Within DFT (PBEsol), Fe5Co3Pd2 in P4/mmm is found to have a conventional cell volume of 119.0 Å³, a number of formula units Z of 1 and a volume per atom of 11.90 Å³.
Within PET-OMat-S (machine-learned potential), Sn3Si5 (tin silicide) in Cm is found to have a conventional cell volume of 817.0 Å³, a number of formula units Z of 4 and a volume per atom of 25.53 Å³.
Within rev-vdW-DF2, WMo3Te8 (tungsten molybdenum telluride) in Imm2 is found to have a conventional cell volume of 609.0 Å³ and a number of formula units Z of 2.
Within r2SCAN+rVV10, SnGe3Se2Te2 in R3m is found to have a conventional cell volume (hexagonal axes, 24 atoms) of 627.4 Å³.
Within DFT (PBEsol), SnGe3 in R3m is found to have a conventional cell volume (hexagonal axes, 24 atoms) of 616.8 Å³.
Sc3As2Se in P63/mmc was studied in DFT (PBEsol), where its conventional cell volume (Z = 2) equals 239.6 Å³.
Within DFT (PBEsol), CsRbAuP (cesium rubidium gold phosphide) in Ama2 is found to have a conventional cell volume (16 atoms) of 510.3 Å³ and a volume per atom of 31.90 Å³.
RuRhNiAl3 in P4mm was studied in DFT (PBEsol), where its conventional cell volume (Z = 1) equals 76.30 Å³.
Within r2SCAN meta-GGA, intermetallic Zr2Cd in P63/mmc is found to have a conventional cell volume of 133.0 Å³ and a number of formula units Z of 2.
Within r2SCAN meta-GGA, intermetallic Fe5Al6 in I4/mmm is found to have a conventional cell volume of 271.0 Å³ and a number of atoms in the cell of 22.
Within r2SCAN meta-GGA, CuGaO2 in I-42d is found to have a conventional cell volume of 187.7 Å³, a number of formula units Z of 4 and a volume per atom of 11.73 Å³.
Within HSE06 hybrid DFT, VCu3S3Te in R3m is found to have a conventional cell volume (hexagonal axes, 24 atoms) of 519.7 Å³.
ordered Ga0.5Al0.5N in P4/mmm was studied in r2SCAN meta-GGA, where its conventional cell volume (4 atoms) equals 35.42 Å³.
Na5SrNbP4 (sodium strontium niobium phosphide) in Cmc21 was studied in HSE06 hybrid DFT, where its conventional cell volume equals 1104 Å³ and its number of atoms in the cell equals 44.
rock-salt ScSb in Fm-3m was studied in DFT (PBEsol), where its conventional cell volume (8 atoms) equals 195.4 Å³.
Within DFT (PBEsol), Si4C3Ge in P-43m is found to have a conventional cell volume of 100.7 Å³ and a number of atoms in the cell of 8.